Q: What does DFT-HSE06 give for Na2TaVS4 in P-62m?
A: The unit cell volume (Z = 3) is 404.3 Å³ and the volume per atom is 16.84 Å³.

Task: estimate the EAM (force field) result for ordered Ti₂Mo₀.₅W₀.₅Al₃ in C2/m.
Answer: unit cell volume (24 atoms) 418.0 Å³ and volume per atom 17.42 Å³

Q: What does SevenNet-0 (machine-learned potential) give for Bi₃Se₃O in P6₃/m?
A: The unit cell volume is 400.2 Å³ and the number of formula units Z is 2.

Q: What does DFT-r2SCAN give for LaCuGa₂ in R-3m?
A: The unit cell volume (hexagonal axes, 12 atoms) is 249.6 Å³ and the volume per atom is 20.80 Å³.